Simulation summary

Fe2RuZnN (P4/mmm)
functional: DFT-r2SCAN
zinc electric field gradient (Vzz): 3.94 ×10²¹ V/m²
electric field gradient asymmetry η at the zinc nucleus: 0.00
unsigned quadrupole coupling constant (QCC) of Zn: 11.6 MHz
highest-frequency Zn NQR line: 3.49 MHz
nitrogen electric field gradient (Vzz): 0.47 ×10²¹ V/m²
electric field gradient asymmetry η at the nitrogen nucleus: 0.00

CeCoSi (P4/nmm)
functional: DFT-r2SCAN
cobalt electric field gradient (Vzz): -3.50 ×10²¹ V/m²
electric field gradient asymmetry η at the cobalt nucleus: 0.00
unsigned quadrupole coupling constant (QCC) of Co: 35.5 MHz
highest-frequency Co NQR line: 7.61 MHz
silicon electric field gradient (Vzz): 0.76 ×10²¹ V/m²
electric field gradient asymmetry η at the silicon nucleus: 0.00

CaNi2Zn4 (I4/mmm)
functional: DFT-r2SCAN
calcium electric field gradient (Vzz): 0.31 ×10²¹ V/m²
electric field gradient asymmetry η at the calcium nucleus: 0.00
unsigned quadrupole coupling constant (QCC) of Ca: 0.304 MHz
highest-frequency Ca NQR line: 0.065 MHz
nickel electric field gradient (Vzz): -3.43 ×10²¹ V/m²
electric field gradient asymmetry η at the nickel nucleus: 0.00

BaSr4Ca8 (C2/m)
functional: DFT-r2SCAN
barium electric field gradient (Vzz): -1.73 ×10²¹ V/m²
electric field gradient asymmetry η at the barium nucleus: 0.97
unsigned quadrupole coupling constant (QCC) of Ba: 9.88 MHz
highest-frequency Ba NQR line: 5.66 MHz

Ba6Ir2Ag (P-31m)
functional: DFT-r2SCAN
barium electric field gradient (Vzz): 5.50 ×10²¹ V/m²
electric field gradient asymmetry η at the barium nucleus: 0.78
unsigned quadrupole coupling constant (QCC) of Ba: 31.4 MHz
highest-frequency Ba NQR line: 17.2 MHz
silver electric field gradient (Vzz): -1.77 ×10²¹ V/m²
electric field gradient asymmetry η at the silver nucleus: 0.00

V2Co2Au (P4/mbm)
functional: DFT-r2SCAN
vanadium electric field gradient (Vzz): 3.42 ×10²¹ V/m²
electric field gradient asymmetry η at the vanadium nucleus: 0.58
unsigned quadrupole coupling constant (QCC) of V: 4.29 MHz
highest-frequency V NQR line: 0.888 MHz
cobalt electric field gradient (Vzz): 2.68 ×10²¹ V/m²
electric field gradient asymmetry η at the cobalt nucleus: 0.02

Au5In2Ge2 (C2/m)
functional: DFT-r2SCAN
indium electric field gradient (Vzz): -5.61 ×10²¹ V/m²
electric field gradient asymmetry η at the indium nucleus: 0.00
unsigned quadrupole coupling constant (QCC) of In: 105 MHz
highest-frequency In NQR line: 17.5 MHz
germanium electric field gradient (Vzz): -1.68 ×10²¹ V/m²
electric field gradient asymmetry η at the germanium nucleus: 0.82

Sc2Cu2Si3 (Cmcm)
functional: DFT-r2SCAN
copper electric field gradient (Vzz): -1.72 ×10²¹ V/m²
electric field gradient asymmetry η at the copper nucleus: 0.48
unsigned quadrupole coupling constant (QCC) of Cu: 9.15 MHz
highest-frequency Cu NQR line: 4.75 MHz

CaAg5Zn2 (Immm)
functional: DFT-r2SCAN
calcium electric field gradient (Vzz): -2.05 ×10²¹ V/m²
electric field gradient asymmetry η at the calcium nucleus: 0.35
unsigned quadrupole coupling constant (QCC) of Ca: 2.02 MHz
highest-frequency Ca NQR line: 0.427 MHz
zinc electric field gradient (Vzz): 2.81 ×10²¹ V/m²
electric field gradient asymmetry η at the zinc nucleus: 0.77

AuInP2 (C2/m)
functional: DFT-r2SCAN
indium electric field gradient (Vzz): 4.06 ×10²¹ V/m²
electric field gradient asymmetry η at the indium nucleus: 0.37
unsigned quadrupole coupling constant (QCC) of In: 75.9 MHz
highest-frequency In NQR line: 12.5 MHz
phosphorus electric field gradient (Vzz): -4.91 ×10²¹ V/m²
electric field gradient asymmetry η at the phosphorus nucleus: 0.86

CoPdSb4 (P2/m)
functional: DFT-r2SCAN
cobalt electric field gradient (Vzz): -0.94 ×10²¹ V/m²
electric field gradient asymmetry η at the cobalt nucleus: 0.71
unsigned quadrupole coupling constant (QCC) of Co: 9.59 MHz
highest-frequency Co NQR line: 1.94 MHz
palladium electric field gradient (Vzz): -3.94 ×10²¹ V/m²
electric field gradient asymmetry η at the palladium nucleus: 1

SrPa4O10 (I4/mmm)
functional: DFT-r2SCAN
strontium electric field gradient (Vzz): -6.24 ×10²¹ V/m²
electric field gradient asymmetry η at the strontium nucleus: 0.00
unsigned quadrupole coupling constant (QCC) of Sr: 46.0 MHz
highest-frequency Sr NQR line: 7.67 MHz